formula; space group; system; theory; result
Ca₂PdPt₃As₄; P-4m2; -; r2SCAN; "energy above hull 98 meV/atom; cohesive energy 4.48 eV/atom; states at Fermi level 0.50 per eV per atom; unenhanced Sommerfeld coefficient 11.7 mJ/(mol K²); density 9.26 g/cm³; formation energy with spin-orbit coupling -0.790 eV/atom"
LaAuSn; F-43m; -; PBEsol; "lowest optical phonon at the zone centre (negative if imaginary) 110.6 cm⁻¹; mean linear thermal expansion coefficient at 300 K 11.16 10⁻⁶/K; mean Grüneisen parameter at 300 K 1.783; heat capacity at constant pressure at 300 K 74.46 J/(mol K); entropy at 298.15 K 134.31 J/(mol K)"
VMo5; Cmmm; -; PBEsol+DMFT; electronic heat capacity coefficient γ 8.826 mJ/(mol K²)
La2Co3; Fdd2; -; r2SCAN; "energy above hull 112 meV/atom; cohesive energy 4.35 eV/atom; states at Fermi level 0.46 per eV per atom; unenhanced Sommerfeld coefficient 5.40 mJ/(mol K²); density 7.48 g/cm³"
Ba₄Au₂Bi₅; P2/m; -; r2SCAN+rVV10; "energy above hull 66 meV/atom; cohesive energy 3.53 eV/atom; states at Fermi level 0.34 per eV per atom; unenhanced Sommerfeld coefficient 8.8 mJ/(mol K²); density 8.50 g/cm³; formation energy with spin-orbit coupling -0.871 eV/atom"
InAl₅Sb₆; C222; -; r2SCAN; "lowest optical phonon at the zone centre (negative if imaginary) 53.79 cm⁻¹; mean linear thermal expansion coefficient at 300 K 4.759 10⁻⁶/K; mean Grüneisen parameter at 300 K 0.612; heat capacity at constant pressure at 300 K 276.4 J/(mol K); entropy at 298.15 K 407.4 J/(mol K)"
Zr₂MoO₄(PO₄)₂; Pbcn; -; r2SCAN; "vibrational entropy (50 K) 29 J/(mol K); vibrational entropy (100 K) 90 J/(mol K); vibrational entropy (200 K) 216 J/(mol K); vibrational entropy (298 K) 320 J/(mol K); vibrational entropy (600 K) 552 J/(mol K); vibrational entropy (1000 K) 751 J/(mol K)"
Pd7InP2; I4/mmm; -; r2SCAN; "energy above hull 22 meV/atom; cohesive energy 4.34 eV/atom; states at Fermi level 0.40 per eV per atom; unenhanced Sommerfeld coefficient 9.4 mJ/(mol K²); density 9.89 g/cm³"
Ca₂Au₃Ga₆; P-62m; -; PET-MAD, by thermodynamic integration; "melting point by a universal potential 783 K; heat of fusion by a universal potential 123 kJ/mol; change of volume on melting by a universal potential 1.4 %"
CrMo₂CN₂; P-6m2; -; PBEsol+DMFT; electronic heat capacity coefficient γ 14.166 mJ/(mol K²)
CaSc₂Au₃; P4/mmm; -; r2SCAN, harmonic; "ratio of the lowest phonon gap's upper edge to its lower (1 if there is no gap) by r2SCAN 1; zero-point energy by r2SCAN 22.2 meV per atom; vibrational entropy at 298 K by r2SCAN 264.6 J/(mol K)"
Cd₃ZnO₄; P-43m; -; r2SCAN; "isochoric heat capacity (50 K) 51.2 J/(mol K); isochoric heat capacity (100 K) 88.0 J/(mol K); isochoric heat capacity (200 K) 141.6 J/(mol K); isochoric heat capacity (298 K) 167.2 J/(mol K); isochoric heat capacity (600 K) 190.4 J/(mol K); isochoric heat capacity (1000 K) 196.0 J/(mol K)"
LaNiZnGe; R3m; -; PBEsol+DMFT; electronic heat capacity coefficient γ 5.620 mJ/(mol K²)
spinel HgCr₂Se₄; -; -; r2SCAN; "energy above hull 0.0 meV/atom; cohesive energy 3.21 eV/atom; states at Fermi level 0.002 per eV per atom; unenhanced Sommerfeld coefficient 0.042 mJ/(mol K²); density 6.49 g/cm³; formation energy with spin-orbit coupling -0.706 eV/atom"
Mg₃TiIr₄; P4/mmm; -; PBEsol+DMFT; electronic heat capacity coefficient γ 7.432 mJ/(mol K²)
PtGaO₂; R-3m; -; r2SCAN; "energy above hull 32 meV/atom; cohesive energy 4.95 eV/atom; states at Fermi level 0.12 per eV per atom; unenhanced Sommerfeld coefficient 1.08 mJ/(mol K²); density 11 g/cm³; formation energy with spin-orbit coupling -1.393 eV/atom"
Mn2Ga5; P4/mbm; -; r2SCAN; "energy above hull 18 meV/atom; cohesive energy 3.10 eV/atom; states at Fermi level 0.35 per eV per atom; unenhanced Sommerfeld coefficient 5.81 mJ/(mol K²); density 7.32 g/cm³"
Mg3Pd4Al7; C2/m; -; r2SCAN; "energy above hull 91 meV/atom; cohesive energy 3.85 eV/atom; states at Fermi level 0.31 per eV per atom; unenhanced Sommerfeld coefficient 10.4 mJ/(mol K²); density 4.81 g/cm³"
Ti6Zn5Ga; Cmmm; -; r2SCAN; "energy above hull 51 meV/atom; cohesive energy 3.46 eV/atom; states at Fermi level 0.62 per eV per atom; unenhanced Sommerfeld coefficient 17.4 mJ/(mol K²); density 6.20 g/cm³"
Gd₂C₂BrCl; Cm; -; r2SCAN+rVV10; "energy above hull 1 meV/atom; cohesive energy 5.85 eV/atom; states at Fermi level 0.26 per eV per atom; unenhanced Sommerfeld coefficient 3.72 mJ/(mol K²); density 5.92 g/cm³"
LiCuO₂; I4₁/amd; -; r2SCAN+U, harmonic; "ratio of the lowest phonon gap's upper edge to its lower (1 if there is no gap) by r2SCAN+U 1; zero-point energy by r2SCAN+U 67.7 meV per atom; vibrational entropy at 298 K by r2SCAN+U 64.0 J/(mol K); harmonic heat capacity per volume at 298 K by r2SCAN+U 3.81 MJ/(m³·K)"
MoAs2; C2/m; started as C2; r2SCAN; "lowest optical phonon at the zone centre (negative if imaginary) 141.7 cm⁻¹; mean linear thermal expansion coefficient at 300 K 8.178 10⁻⁶/K; mean Grüneisen parameter at 300 K 1.602; heat capacity at constant pressure at 300 K 70.98 J/(mol K); entropy at 298.15 K 87.90 J/(mol K)"
CoAu₅In₄; Cm; -; PBEsol+DMFT; electronic heat capacity coefficient γ 15.38 mJ/(mol K²)
Sc₆MnIr₅; Cmmm; -; r2SCAN; "energy above hull 15 meV/atom; cohesive energy 6.21 eV/atom; states at Fermi level 0.30 per eV per atom; unenhanced Sommerfeld coefficient 8.5 mJ/(mol K²); density 10.49 g/cm³; formation energy with spin-orbit coupling -0.938 eV/atom"
Cu₂Al₂Se₃S; C2; -; r2SCAN; "isochoric heat capacity (50 K) 56.0 J/(mol K); isochoric heat capacity (100 K) 111.2 J/(mol K); isochoric heat capacity (200 K) 163.2 J/(mol K); isochoric heat capacity (298 K) 180.8 J/(mol K); isochoric heat capacity (600 K) 194.4 J/(mol K); isochoric heat capacity (1000 K) 197.6 J/(mol K)"
Nb2MnIn; P4/mmm; -1% biaxial strain in the (001) plane; PBEsol+DMFT; electronic heat capacity coefficient γ 10.088 mJ/(mol K²)
Ba2Pd2Ga3; C2/m; -; r2SCAN; "energy above hull 51 meV/atom; cohesive energy 3.61 eV/atom; states at Fermi level 0.50 per eV per atom; unenhanced Sommerfeld coefficient 8.19 mJ/(mol K²); density 6.91 g/cm³"
Sr2Rh4NiP3; P-4m2; -; PBEsol+DMFT; electronic heat capacity coefficient γ 26.40 mJ/(mol K²)
Ti₂Mo₅Co; Pmmm; uniaxial strain ε = +1% along [100]; PBEsol+DMFT; electronic heat capacity coefficient γ 19.288 mJ/(mol K²)
BiCu₂O₄; I4₁/a; -; r2SCAN; "isochoric heat capacity (50 K) 28.0 J/(mol K); isochoric heat capacity (100 K) 64.4 J/(mol K); isochoric heat capacity (200 K) 115.5 J/(mol K); isochoric heat capacity (298 K) 140.7 J/(mol K); isochoric heat capacity (600 K) 164.5 J/(mol K); isochoric heat capacity (1000 K) 170.8 J/(mol K)"
C6H5O2N; P-1; -; r2SCAN+rVV10; "vibrational entropy (50 K) 18 J/(mol K); vibrational entropy (100 K) 49 J/(mol K); vibrational entropy (200 K) 99 J/(mol K); vibrational entropy (298 K) 143 J/(mol K); vibrational entropy (600 K) 262 J/(mol K); vibrational entropy (1000 K) 389 J/(mol K)"
V₅S₄; I4/m; -1.2% isotropic strain within the (100) plane; PBEsol+DMFT; electronic heat capacity coefficient γ 17.847 mJ/(mol K²)